Zn9Ag2Hf in R-3m, no. 166 / r²SCAN / absorptive part of the interband relative permittivity at 3 eV 25 / absorptive part of the interband relative permittivity at 5 eV 5.6
BaTeSe3 in Pnma / r²SCAN+rVV10 / average electron effective mass 0.84 m_0